- Pd2Cu7Sn3 (Imm2), cell parameters taken from Ni2Cu7Sn3: LDA mean density of states in a window of roughly ±0.4 eV centred on EF 0.299 states/eV per atom
- Sr2Pd3InGe4 (P-4m2), neutral O_i defect, 30-site supercell: HSE mean density of states in a window of roughly ±0.4 eV centred on EF 0.327 states/eV per atom
- La3LuLi4O4 (I4mm), cell parameters taken from La3LuAg4O4: optPBE-vdW mean density of states in a window of roughly ±0.4 eV centred on EF 0.471 states/eV per atom
- Hf4Pd2AgAu5 (I4mm), ordering with I4mm symmetry, 40% of pairs unlike: GGA-PBEsol mean density of states in a window of roughly ±0.4 eV centred on EF 0.328 states/eV per atom
- orthorhombic Cu2GeSe3: r2SCAN+D3(BJ)-ATM mean density of states in a window of roughly ±0.4 eV centred on EF 0.160 states/eV per atom
- Y3O (R-3c): HSE mean density of states in a window of roughly ±0.4 eV centred on EF 0.789 states/eV per atom
- Ca2Ir2Ag (Immm): r2SCAN+SOC mean density of states in a window of roughly ±0.4 eV centred on EF 0.464 states/eV per atom
- PdTeI (P42/mmc): optB86b-vdW mean density of states in a window of roughly ±0.4 eV centred on EF 0.518 states/eV per atom
- Zn7S5SeTe (R3m): GGA-PBEsol mean density of states in a window of roughly ±0.4 eV centred on EF 0.150 states/eV per atom
- epsilon-Ti2N, Ce_Ti defect, doped with 6.25% cerium: r²SCAN mean density of states in a window of roughly ±0.4 eV centred on EF 0.628 states/eV per atom
- RhIr2Te6 (C2/m), Bi substituting for Ir, 1 in 12: TM mean density of states in a window of roughly ±0.4 eV centred on EF 0.348 states/eV per atom
- Pt2Ni3 (Pm): GGA-PBEsol mean density of states in a window of roughly ±0.4 eV centred on EF 1.482 states/eV per atom, spin polarization near the Fermi level -48.07 %, largest local magnetic moment (spin contribution) 0.783 μ_B